(110) Ti5NbCo4 surface (space group #123), slab thickness = 8.3 Å by BEEF-vdW (remark: doubtful: it includes the strain energy of another functional's geometry) → specific surface energy 2.0 J/m^2
(211) spinel CdRh2O4 surface by r2SCAN meta-GGA → specific surface energy 1.8 J/m^2